formula; space group; theory; result
barite-type CaSO4; Pnma, orthorhombic; DFT-r2SCAN; "cell volume 282.7 Å³; number of atoms in the cell 24"
Au5Mg; P-62m, hexagonal; vdW-DF3-opt1; "cell volume 103.5 Å³; number of formula units Z 1"
Ga2TiIn; P4/mmm, tetragonal; DFT-HSE06; cell volume (4 atoms) 69.70 Å³
LuCsTe2; P63/mmc, hexagonal; r2SCAN+SOC; "cell volume 305.7 Å³; number of formula units Z 2; volume per atom 38.22 Å³"
TiBa2S2Te2; I4/mmm, tetragonal; DFT-r2SCAN; "cell volume (Z = 2) 415.4 Å³; volume per atom 29.67 Å³"
AgTlLiBr3; P21/m, monoclinic; r2SCAN+rVV10; "cell volume (12 atoms) 325.8 Å³; volume per atom 27.15 Å³"
PbY; I41/amd, tetragonal; DFT-r2SCAN; "cell volume 226.4 Å³; number of atoms in the cell 8"
Zr2BiKO6; P4/mmm, tetragonal; optB88-vdW; "cell volume 142.9 Å³; number of formula units Z 1"
Rh8Bi8O27; R3m, rhombohedral; DFT-r2SCAN; cell volume (hexagonal axes, 129 atoms) 1597 Å³
C10H17NO5S; C2, monoclinic; r2SCAN+rVV10; "cell volume 1152 Å³; number of formula units Z 4"
RuPtGeSi; Pm, monoclinic; DFT-PBE; "cell volume (Z = 2) 122.1 Å³; volume per atom 15.26 Å³"
GeH2; P212121, orthorhombic; DFT (LDA); "cell volume (12 atoms) 135.2 Å³; volume per atom 11.27 Å³"
Be12Pt3HfLi2; Imm2, orthorhombic; DFT-PBEsol; cell volume (36 atoms) 355.0 Å³
At2Br5Cl; Cm, monoclinic; SCAN+rVV10; "cell volume 550.1 Å³; number of formula units Z 2"
HgLiKS2; I-4m2, tetragonal; DFT (LDA); cell volume (Z = 2) 212.3 Å³
WZnCa2O6; I4/m, tetragonal; MACE-MPA-0 (machine-learned potential); "cell volume 246.7 Å³; number of atoms in the cell 20"